DFT results

Crystal  Symmetry  Method  Result
Mg2BeCd3Te6  P3m1  PET-OMat-S (machine-learned potential)  shear modulus (Hill average) 13.32 GPa; Young's modulus (Hill average) 35.63 GPa; elastic constant C11 54.42 GPa; elastic constant C12 27.44 GPa; elastic constant C13 24.61 GPa; elastic constant C33 67.78 GPa
scandium zirconium nitride Sc4ZrN5  Immm, No. 71  r2SCAN meta-GGA  daylight through a 10 nm film 88 %; width of hyperbolic range 0.00 eV; mean interband ε2 from 800 to 2500 nm 3.6